DFT results

Formula & Case & Functional & Adsorption energy of H by HSE06 [eV] \\
\hline
β-HgO$_2$ & (010) face & the study of adsorption in HSE06 (starting from r2SCAN's structures) & -1.46 \\